Formula, Symmetry, System, Theory, Remark, Result
Sc8CS4, R-3m, -, r²SCAN, -, 3d orbital population per Sc atom (occupied states) 1.9; barycentre of the filled part of the Sc 3d band referenced to the Fermi energy -2.36 eV; 2p orbital population per C atom (occupied states) 3.5; barycentre of the filled part of the C 2p band referenced to the Fermi energy -2.77 eV; 3p orbital population per S atom (occupied states) 4.7; barycentre of the filled part of the S 3p band referenced to the Fermi energy -5.36 eV
Y2Mg3Fe2 intermetallic, "Cmmm, #65", -, r²SCAN, -, N_4d(E_F) of Y in states/(eV·Y atom) 0.61; N_3d(E_F) of Fe in states/(eV·Fe atom) 0.63
hafnium titanium oxide (HfTi2O6), "C2/m, #12", (110) face, r²SCAN, perhaps lowered by a distortion, surface formation energy 0.91 J/m^2
iron gold oxide (FeAuO4), "I4_1md, #109", -, r2SCAN+U, -, Fe-projected ⟨ω_ph⟩ 248 1/cm; Au-projected ⟨ω_ph⟩ 197 1/cm; O-projected ⟨ω_ph⟩ 450 1/cm
MgPd6As2, C2/m, -, r²SCAN, -, bare conduction-electron plasma energy E_p 4.55 eV; lowest of the three principal unscreened plasma energies 4.05 eV; first (lowest) plasmon energy 15.52 eV; −ε_1/ε_2 at 633 nm 0.45; solar absorptance of an opaque sample 37 %; VLT (10 nm film) 30 %
PdPtIn, P21/m, -, r²SCAN, -, N_4d(E_F) of Pd in states/(eV·Pd atom) 0.31; N_5d(E_F) of Pt in states/(eV·Pt atom) 0.37; N_5s(E_F) of In in states/(eV·In atom) 0.069; N_5p(E_F) of In in states/(eV·In atom) 0.30
Ca3AsN, "Pnma, #62", As-site vacancy (V_As), r2SCAN with HSE06 band edges, further charges may be stable, ZPL (e⁻ capture at q = +2) 1.21 eV; structural relaxation energy after a defect of charge +2 captures an electron 0.38 eV; average phonon energy for electron capture in charge state +2 37 meV; lower bound on the HR factor for electron capture at charge +2 10.2; classical electron capture barrier ΔE_b (initial charge +2) 0.45 eV; PL peak position for radiative electron capture by the +2 charge state 0.82 eV
argyrodite Ag7PS6, -, "Br dopant on a S site (Br_S), site 4a at 0.97 0.97 0.97, in the growth that favours it most", r2SCAN with HSE06 band edges, -, charge-state +1 formation energy (E_F at the VB maximum) -0.72 eV; charge-state -1 formation energy (E_F at the VB maximum) 2.95 eV